{"formula": "wurtzite magnesium telluride", "xc": "DFT-PBEsol", "unit cell volume (4 atoms) [Å³]": 133.3, "volume per atom [Å³]": 33.33}